## Rh$_{6}$Al$_{2}$B [Fm$\bar{3}$m, No. 225]
r2SCAN results
V$_{zz}$ at the Rh nucleus: -4.34 ×10²¹ V/m²
EFG asymmetry (Rh): 0.00
V$_{zz}$ at the Al nucleus: 0.00 ×10²¹ V/m²
V$_{zz}$ at the B nucleus: 0.00 ×10²¹ V/m²

## SrNiPuO$_{6}$ [C2/c, No. 15]
r2SCAN+U results
V$_{zz}$ at the Sr nucleus: -6.46 ×10²¹ V/m²
EFG asymmetry (Sr): 0.47
abs(C$_{Q}$) for Sr: 47.6 MHz
frequency of the uppermost Sr NQR line: 7.80 MHz
V$_{zz}$ at the Ni nucleus: -3.53 ×10²¹ V/m²
EFG asymmetry (Ni): 0.20

## Pd$_{3}$AuBi$_{6}$Sb$_{2}$ [R$\bar{3}$, No. 148]
r2SCAN+rVV10 results
V$_{zz}$ at the Pd nucleus: -1.39 ×10²¹ V/m²
EFG asymmetry (Pd): 0.43
abs(C$_{Q}$) for Pd: 22.1 MHz
frequency of the uppermost Pd NQR line: 6.42 MHz
V$_{zz}$ at the Bi nucleus: -14.6 ×10²¹ V/m²
EFG asymmetry (Bi): 0.66

## Ta$_{5}$Nb$_{2}$Co$_{6}$ [R$\bar{3}$m, No. 166]
r2SCAN results
V$_{zz}$ at the Nb nucleus: 0.77 ×10²¹ V/m²
EFG asymmetry (Nb): 0.52
abs(C$_{Q}$) for Nb: 5.96 MHz
frequency of the uppermost Nb NQR line: 0.971 MHz
V$_{zz}$ at the Co nucleus: 1.75 ×10²¹ V/m²
EFG asymmetry (Co): 0.36

## Sc$_{4}$Pt$_{2}$AuZn [R$\bar{3}$m, No. 166]
r2SCAN results
V$_{zz}$ at the Zn nucleus: -1.22 ×10²¹ V/m²
EFG asymmetry (Zn): 0.00
abs(C$_{Q}$) for Zn: 3.59 MHz
frequency of the uppermost Zn NQR line: 1.08 MHz

## V$_{6}$Mo$_{5}$Al [Immm, No. 71]
r2SCAN results
V$_{zz}$ at the Al nucleus: 0.35 ×10²¹ V/m²
EFG asymmetry (Al): 0.13
abs(C$_{Q}$) for Al: 1.23 MHz
frequency of the uppermost Al NQR line: 0.368 MHz

## RbYHgBr$_{6}$ [P$\bar{3}$1c, No. 163]
r2SCAN+rVV10 results
V$_{zz}$ at the Br nucleus: -13.6 ×10²¹ V/m²
EFG asymmetry (Br): 0.94
abs(C$_{Q}$) for Br: 101 MHz
frequency of the uppermost Br NQR line: 57.6 MHz

## C$_{13}$H$_{9}$FO$_{3}$ [P$\bar{1}$, No. 2]
r2SCAN+rVV10 results
V$_{zz}$ at the F nucleus: 27.3 ×10²¹ V/m²
EFG asymmetry (F): 0.15

## CaMnNiGe$_{2}$ [I$\bar{4}$m2, No. 119]
r2SCAN results
V$_{zz}$ at the Ge nucleus: -8.69 ×10²¹ V/m²
EFG asymmetry (Ge): 0.58
abs(C$_{Q}$) for Ge: 41.2 MHz
frequency of the uppermost Ge NQR line: 6.67 MHz

## CaYPd$_{2}$Ga$_{2}$ [P$\bar{3}$m1, No. 164]
r2SCAN results
V$_{zz}$ at the Ca nucleus: -1.76 ×10²¹ V/m²
EFG asymmetry (Ca): 0.00
abs(C$_{Q}$) for Ca: 1.74 MHz
frequency of the uppermost Ca NQR line: 0.372 MHz
V$_{zz}$ at the Y nucleus: -2.09 ×10²¹ V/m²
EFG asymmetry (Y): 0.00

## Sc$_{2}$PTe [R$\bar{3}$m, No. 166]
r2SCAN results
V$_{zz}$ at the Sc nucleus: 0.23 ×10²¹ V/m²
EFG asymmetry (Sc): 0.00
abs(C$_{Q}$) for Sc: 1.22 MHz
frequency of the uppermost Sc NQR line: 0.261 MHz
V$_{zz}$ at the P nucleus: 0.06 ×10²¹ V/m²
EFG asymmetry (P): 0.00

## La$_{2}$GaSn [Amm2, No. 38]
r2SCAN results
V$_{zz}$ at the Ga nucleus: -5.65 ×10²¹ V/m²
EFG asymmetry (Ga): 0.72
abs(C$_{Q}$) for Ga: 23.4 MHz
frequency of the uppermost Ga NQR line: 12.6 MHz
V$_{zz}$ at the Sn nucleus: -10.1 ×10²¹ V/m²
EFG asymmetry (Sn): 0.75